Computed values

formula  symmetry  system  method  remark  result
VCr$_5$Mn$_6$  Cmmm  -  DFT (r2SCAN)  -  states at the Fermi level 0.52 per eV per atom
CaAu$_4$Al$_2$  I4/mmm  -  DFT (r2SCAN)  -  nearest neighbours (Al–Al) 2.72 Å; nearest neighbours (Au–Au) 2.78 Å; nearest neighbours (Ca–Au) 2.88 Å
WP4  C2/c  -  optB88-vdW  -  volume 16.8 Å³/atom
Ta$_4$Pt$_3$S$_{16}$  C2/m  -  r2SCAN+rVV10  -  nearest neighbours (Ta–S) 2.34 Å; nearest neighbours (Pt–S) 2.37 Å
LaYMgO$_4$  Pnma  -  DFT (r2SCAN)  -  volume 13.1 Å³/atom
amorphous As22Ge15Te63  -  -  r2SCAN+rVV10  a learned potential made the glass  harmonic heat capacity (500 K) 0.229 J/(g K); harmonic heat capacity (600 K) 0.230 J/(g K)
zinc-blende GaN  F-43m  C on N's site  r2SCAN with HSE06 band edges  further charges may be stable  unpaired electrons (charge 0) 1; unpaired electrons (charge -1) 0.00
LaPtZn$_2$Al  Imm2  -  DFT (r2SCAN)  -  elastic constant (C44) 45.4 GPa; elastic constant (C55) 41.5 GPa; elastic constant (C66) 15.6 GPa
Hf9C6As4  P-3m1  (0001) surface  DFT (r2SCAN)  -  work function 5.73 eV
(10$\bar{2}$)-oriented SmIO$_5$ surface  C2/c  -  r2SCAN+rVV10  -  surface energy 0.94 J/m2
Cu$_2$MgO$_4$  I4$_1$/a  at 300 K  DFT (r2SCAN)  -  lattice thermal conductivity (a) 6.3 W/(m K); lattice thermal conductivity (b) 6.3 W/(m K); lattice thermal conductivity (c) 5.8 W/(m K)
I41/amd LuVO4(110) on Fm-3m SrSe(100)  -  -  r2SCAN+rVV10  -  work of separation 0.58 J/m²; shortest distance across 2.43 Å; interface dipole 0.63 eV
Sc6RuSn2  P-62m  -  DFT (r2SCAN)  -  magnetisation 0.056 T; spin polarisation at Fermi level 33 %
MnPo  P4/nmm  -  hybrid DFT (HSE06)  -  calculated least direct gap 2.00 eV
La2TaNb3Ru6  I4mm  -  DFT (r2SCAN)  -  density 10.29 g/cm³; mean distance to the nearest neighbour 2.721 Å; lattice constant a 4.465 Å; lattice constant c 21.76 Å; mean distance from Nb to its 8 nearest neighbours 2.701 Å; mean distance from Ta to its 8 nearest neighbours 2.699 Å
clinopyroxene MgGeO3  C2/c  -  DFT (r2SCAN)  -  lattice thermal conductivity along a at 300 K by the Boltzmann equation in r2SCAN 10.78 W/(m K); lattice thermal conductivity along b at 300 K by the Boltzmann equation in r2SCAN 9.86 W/(m K); lattice thermal conductivity along c at 300 K by the Boltzmann equation in r2SCAN 16.55 W/(m K); free path beyond which half of the heat is carried at 300 K by the Boltzmann equation in r2SCAN 76.2 nm; mean lattice thermal conductivity with one isotope of each element at 300 K by the Boltzmann equation in r2SCAN 13.07 W/(m K); share of the heat-carrying phonons' scattering that is by four-phonon collisions at 300 K by the Boltzmann equation in r2SCAN 3.3 %
amorphous 25.8Al$_2$O$_3$–32.7TiO$_2$–28.9HfO$_2$–12.6MgO (mol%)  -  -  r2SCAN+rVV10  a learned potential made the glass  density 5.167 g/cm³; Young's modulus 149 GPa; mean coordination of the cations 5.37; mean bond length 1.949 Å; formation energy -3.35 eV/atom
BaSrPdAg  Amm2  -2% biaxial strain in the (001) plane  DFT (PBEsol)  -  calculated band gap 0.00 eV
TiAl(101) coating on KCl(001)  -  -  r2SCAN+rVV10  this method failed a lab check: a work of adhesion's change between two substrates  work of separation 0.310 J/m²; work of adhesion (at most twice the metal's surface energy) 0.313 J/m²; contact angle 148 degrees
TaPt  R$\bar{3}$m  -  rMS-RPBEl  -  volume 16.2 Å³/atom
Y$_2$Cu$_3$ZnGe$_4$  P$\bar{4}$m2  -  DFT (r2SCAN)  -  states at the Fermi level per eV per atom of its element (Y 4d) 0.37; states at the Fermi level per eV per atom of its element (Cu 3d) 0.093; states at the Fermi level per eV per atom of its element (Zn 3d) 0.010; states at the Fermi level per eV per atom of its element (Ge 4s) 0.040; states at the Fermi level per eV per atom of its element (Ge 4p) 0.22
CuHfSnO$_5$  P2$_1$/c  -  r2SCAN+rVV10  -  density 8.20 g/cm³; energy above competing phases 64 meV/atom; cohesive energy 5.88 eV/atom
triclinic Y2MnC4  #2  -  DFT (r2SCAN)  -  formation energy -0.36 eV/atom
YPd$_{14}$Sn  P4/mmm  -  DFT (r2SCAN)  -  states at the Fermi level 0.96 per eV per atom